compound	space group	method	remark	result
tetragonal BaPd2PAs	P4mm, #99	PBE	-	cell volume 109.6 Å³; number of atoms in the cell 5
tetragonal Cs2HgF4	I4/mmm, #139	PBEsol	-	cell volume 309.3 Å³; number of formula units Z 2
CaSnS2	P4/mmm	HISS	-	cell volume (4 atoms) 95.19 Å³
MgCdHgS3	P3m1	PET-MAD-S 1.6 (machine-learned potential)	-	cell volume (6 atoms) 148.5 Å³; volume per atom 24.74 Å³
Hf2PtAs	P21/m	r2SCAN	-	cell volume (8 atoms) 150.2 Å³; volume per atom 18.77 Å³
monoclinic CoPt2NiGe4	Pm, #6	PET-OMat-S (machine-learned potential)	-	cell volume 121.5 Å³; number of atoms in the cell 8
tetragonal Pt2CuSn	I4/mmm, #139	LDA	-	cell volume 119.4 Å³; number of formula units Z 2
hexagonal KTl2	P6_3/mmc, #194	r2SCAN	-	cell volume (12 atoms) 405.0 Å³
rhombohedral Ba6Cm2Mo3O18	R-3, #148	r2SCAN+U	-	cell volume (hexagonal axes) 1322 Å³; number of atoms in the cell 87
rhombohedral RuIr3O8	R-3, #148	r2SCAN	-	cell volume (hexagonal axes, 36 atoms) 350.5 Å³
tetragonal AuSbZr2O6	P4/mmm, #123	MACE-MPA-0 (machine-learned potential)	-	cell volume 140.9 Å³; number of atoms in the cell 10
trigonal HgCd5S3Se3	P3m1, #156	PBE0	-	cell volume 327.0 Å³; number of atoms in the cell 12
orthorhombic Nb2MoO8	Cmcm, #63	r2SCAN+rVV10	-	cell volume 609.4 Å³; number of formula units Z 4
TiGe2N4	P4122	r2SCAN	-	cell volume 286.7 Å³; number of formula units Z 4; volume per atom 10.24 Å³
Mg2SeS	P63mc	SevenNet-0 (machine-learned potential)	-	cell volume 200.4 Å³; number of atoms in the cell 8
cubic ScCo4Sn	F-43m, #216	r2SCAN	-	cell volume 333.1 Å³; number of atoms in the cell 24
hexagonal YH3O3	P6_3, #173	PBE	doubtful	cell volume 123.6 Å³; number of formula units Z 2
hexagonal MgSn5	P-62m, #189	r2SCAN	-	cell volume (6 atoms) 155.3 Å³; volume per atom 25.88 Å³
cubic HgTe2	Pa-3, #205	r2SCAN+rVV10	-	cell volume 380.6 Å³; number of formula units Z 4; volume per atom 31.72 Å³
tetragonal ScHf4C4N	I4/mmm, #139	r2SCAN	-	cell volume (20 atoms) 246.0 Å³
Hf3WC4	R-3m	r2SCAN	-	cell volume (hexagonal axes) 284.6 Å³; number of atoms in the cell 24; volume per atom 11.86 Å³
wurtzite cadmium telluride	-	HISS	-	cell volume 139.2 Å³; number of atoms in the cell 4
TiSe2	Pca21	PBEsol	-	cell volume (12 atoms) 235.9 Å³; volume per atom 19.66 Å³
tetragonal Lu2ScAlO6	P4/mmm, #123	PBE	-	cell volume (10 atoms) 114.2 Å³